DFT results

Formula & Space group & Theory & Remark & Result \\
\hline
Ti$_2$Co$_4$InAl & P4/mmm, #123 & LDA & another spin order may be lower & net magnetic moment 1.15 μB/formula unit \\
CaScRh$_2$ & Fm-3m, #225 & r2SCAN & - & magnetic moment per formula unit 0.00 μB \\
MnRu$_2$As & Fm-3m, #225 & r2SCAN+rVV10 & other calculations of this phase find no net moment & total spin moment 4.02 μB per formula unit \\
Sr$_2$MnSbO$_6$ & I4/m, #87 & r2SCAN+U+rVV10 & - & magnetic moment per formula unit 4.0 μB \\
RhCo & P-6m2 & PBEsol & - & total spin moment 2.37 μB per formula unit \\
Na$_{11}$Zr$_{24}$N$_{36}$ & P-31m, #162 & r2SCAN & - & total moment μ$_{tot}$ 0.00 μB per formula unit \\
Co3PtN & Pm-3m & r2SCAN & - & magnetic moment per formula unit 5.57 μB \\
Ga$_{15}$SbTe$_8$Se$_{32}$ & I-4, #82 & r2SCAN & - & magnetic moment 0.00 μB per formula unit \\
Ba$_4$Ag$_3$Ge$_{20}$ & Pm-3n, #223 & r2SCAN & - & net magnetic moment 0.00 μB per formula unit \\
Pd3Au2 & C2/m & r2SCAN & the magnetic order is undecided & total moment μ$_{tot}$ 0.35 μB per formula unit \\
SrO3 & Aea2 & r2SCAN & - & total magnetic moment per formula unit 0.00 μB \\
TaVMo$_2$B$_4$ & Amm2, #38 & r2SCAN & - & total spin moment per formula unit 0.00 μB \\